DFT (PBEsol) predicts that CdLa6SiZn4 (space group #65) has a volume of 25.6 Å³/atom.